formula, symmetry, theory, heat of formation [eV per atom]
HfMoVC2, R3m, r2SCAN meta-GGA, -0.55
Hf₂Zr₂Al₃, "P6/mmm, No. 191", DFT (PBE), -0.41
GeSiBr, "P3̄m1, No. 164", vdW-DF-cx, -0.28
NbI₂Cl₃, "Pmmn, No. 59", rev-vdW-DF2, -0.98
NaTlSeS₂, "Cmc2₁, No. 36", r2SCAN+rVV10, -0.53
NH₄Cl₅, "Imm2, No. 44", r2SCAN+D4, -0.46
KIOF₄, "Pm, No. 6", r2SCAN meta-GGA, -1.87
Ta₂Zn₃Al, "R3̄m, No. 166", r2SCAN meta-GGA, -0.25